PET-MAD-S 1.6 (machine-learned potential) run on orthorhombic ZrVWSi6 [#42] finished: unit-cell volume (36 atoms) = 505.6 Å³